Compound & Space group & System & Method & Remark & Result \\
\hline
Ba$_4$Pt$_9$In$_{13}$ & P$\bar{6}$m2 & - & DFT-r2SCAN & - & nearest neighbours (Pt–In) 2.70 Å; nearest neighbours (Ba–In) 3.54 Å; nearest neighbours (Ba–Pt) 3.55 Å \\
Sr$_2$ScAlO$_5$ & Cmc2$_1$ & evaluated at temperature T = 300 K & DFT-r2SCAN & - & lattice thermal conductivity 4.9 W/(m K); isotopically pure lattice thermal conductivity 5.0 W/(m K); lattice thermal conductivity in 100 nm grains 3.7 W/(m K); lattice thermal diffusivity 2.1 mm²/s; isochoric heat capacity 2.39 MJ/(m³ K); heat capacity weighted anharmonic linewidth percent of frequency 2.0 \\
Ag3PSe4 & Pmn21 & Se vacancy, site 2a at 0 0.06 0.57, in the growth that favours it most & r2SCAN with HSE06 band edges & further charges may be stable & formation energy with Fermi level in mid gap 1.15 eV \\
Sr$_2$GaOsO$_6$ & Fm$\bar{3}$m & - & DFT-r2SCAN & - & energy above hull 5 meV/atom; cohesive energy 5.45 eV/atom; density 7.36 g/cm³; formation energy with spin-orbit coupling -2.296 eV/atom \\
β-NaN$_3$(01$\bar{1}$2) on top of trigonal La$_2$O$_3$(01$\bar{1}$1) & - & - & r2SCAN+rVV10 & - & work of separation 0.44 J/m²; shortest distance across 2.27 Å; interface dipole -0.57 eV \\
Na5Ho4Si4O16F & I-4 & - & DFT-r2SCAN & 4f levels left out & energy above hull 0.0 meV/atom; density 5.43 g/cm³ \\
skutterudite ThOs$_4$As$_{12}$ & - & evaluated at temperature T = 600 K & DFT-r2SCAN & - & isotopically pure lattice thermal conductivity 2.8 W/(m K); isochoric heat capacity 2.20 MJ/(m³ K); cubic forces at classical thermal displacements percent of harmonic 18 \\
MoRu$_2$Zn & Fm$\bar{3}$m & - & DFT-r2SCAN & - & electrons per atom (filled shells, Mo 4d) 5.1; band centre from the Fermi level (filled shells, Mo 4d) -3.71 eV; electrons per atom (filled shells, Ru 4d) 7.4; band centre from the Fermi level (filled shells, Ru 4d) -2.93 eV; electrons per atom (filled shells, Zn 3d) 9.9; band centre from the Fermi level (filled shells, Zn 3d) -7.40 eV \\
SrO$_4$ & P2/m & - & DFT-PBEsol & - & bulk modulus 42 GPa \\
AgC2N3 & Cmcm & - & SevenNet-0+D3(BJ) (machine-learned potential) & - & highest zone-centre vibration of the computed cell 2333 cm⁻¹ \\
AlHBr & Immm & - & DFT (LDA) & - & calculated smallest direct gap 0.706 eV \\
TaPdPtNi & P4/nmm & (1+1) SL & BEEF-vdW & - & density of states within about 0.4 eV of the Fermi level 0.505 states/eV per atom \\
Rb$_2$Ce(BO$_3$)$_2$ & R$\bar{3}$m & - & DFT-r2SCAN & - & mean Bader basin volume (Rb) 23.7 Å³; mean Bader basin volume (Ce) 15.8 Å³; mean Bader basin volume (B) 1.7 Å³; mean Bader basin volume (O) 16.5 Å³ \\
Ag$_2$GaBSe$_4$ & I$\bar{4}$ & missing Se atom & DFT-HSE06 & - & transition level above valence band (+2/0) 0.58 eV; transition level below conduction band (+2/0) 1.35 eV; transition level above valence band (0/-1) 1.80 eV; transition level below conduction band (0/-1) 0.14 eV; transition level above valence band (-1/-2) 1.88 eV; transition level below conduction band (-1/-2) 0.05 eV \\
hexagonal RbMgF$_3$ & - & substitutional Al on the Mg site, 4f (1/3, 2/3, z) with z = 0.65, growth limit where the defect's ΔH$_f$ is lowest & r2SCAN with HSE06 band edges & further charges may be stable & formation energy with Fermi level at valence band top (charge +1) -6.06 eV; formation energy with Fermi level at valence band top (charge -1) 11.78 eV \\
Rb$_3$KOs$_2$O$_8$ & P$\bar{3}$m1 & - & DFT-r2SCAN & - & energy above hull 60 meV/atom; cohesive energy 4.51 eV/atom; density 4.83 g/cm³; formation energy with spin-orbit coupling -1.506 eV/atom \\